- B1 C1 Y10 (space group C2/m): r²SCAN (remark: doubtful: the cell and its end members may not have kept one structure) mixing energy relative to Y$_5$C and Y$_5$B in the R$\bar{3}$m structure 0.556 meV per atom